Computed values

According to PET-OMat-S (machine-learned potential), TaNbMn [Imma, #74] (lattice parameters set to TaVMn values) has a wavenumber of the lowest-lying optical phonon at the Brillouin zone centre (negative if imaginary) of 105.1 cm-1.

According to PET-OMat-S (machine-learned potential), Ag2HgPbS2Se2 [Fmm2, #42] (remark: metallic, and in good metals electrons carry most of the heat; the lattice part leaves out scattering by electrons, so may be too high) has a wavenumber of the lowest-lying optical phonon at the Brillouin zone centre (negative if imaginary) of 26.52 cm-1, a mean phonon thermal conductivity κ_ph at a temperature of 300 K of 0.965 W/m-K and a direction-averaged lattice contribution to the thermal conductivity at 300 K with every element isotopically pure of 0.968 W/m-K.

At the hybrid DFT (HSE06) level, HfNbSi2As2 [P4mm, #99] shows a wavenumber of the lowest-lying optical phonon at the Brillouin zone centre (negative if imaginary) of 102.4 cm-1.

According to hybrid DFT (HSE06), NbMoPd [P4/nmm, #129] (biaxially strained by +2% in the (001) plane) has a wavenumber of the lowest-lying optical phonon at the Brillouin zone centre (negative if imaginary) of 101.5 cm-1.